Q: What does r²SCAN give for tantalum molybdenum hydride (TaMoH3) (P4/nmm)?
A: The volume of the unit cell (Z = 2) is 82.90 Å³ and the volume per atom is 8.290 Å³.

Task: estimate the MACE-MPA-0 (machine-learned potential) result for lutetium tantalum nitride (LuTaN2) (P6_3/mmc).
Answer: volume of the unit cell (8 atoms) 91.93 Å³

Task: estimate the WC result for TiMoC (P31m).
Answer: cell volume V (Z = 3) 110.9 Å³

Task: estimate the r²SCAN result for palladium gold lead antimonide (Pd2Au2PbSb3) (Imm2).
Answer: conventional cell volume 359.8 Å³ and number of formula units Z 2

Task: estimate the GGA-PBE result for scheelite-type INaO4 (I4_1/a).
Answer: unit cell volume 360.3 Å³ and number of atoms in the cell 24

Q: What does GGA-PBEsol give for calcium zinc arsenide (CaZnAs) (C2/m)?
A: The conventional cell volume is 264.5 Å³ and the number of formula units Z is 4.

Q: What does CHGNet 0.3.0 (machine-learned potential) give for zinc-blende aluminium phosphide?
A: The unit cell volume is 167.5 Å³ and the number of atoms in the cell is 8.

Q: What does SOGGA give for Hf11Ru (Immm)?
A: The unit cell volume is 493.7 Å³ and the number of formula units Z is 2.

Task: estimate the rVV10 result for RuN3O3I (P63mc).
Answer: unit-cell volume 327.6 Å³, number of atoms in the cell 16 and volume per atom 20.48 Å³

Task: estimate the r2SCAN+rVV10 result for lanthanum niobium fluoride (LaNbF7) (P-1).
Answer: cell volume 234.2 Å³ and number of atoms in the cell 18

Q: What does SevenNet-l3i5 (machine-learned potential) give for zinc metagermanate (C2/c)?
A: The unit cell volume is 501.8 Å³ and the number of formula units Z is 8.

Task: estimate the MACE-MPA-0 (machine-learned potential) result for CaIrO3-type gallia.
Answer: unit cell volume 191.9 Å³ and number of atoms in the cell 20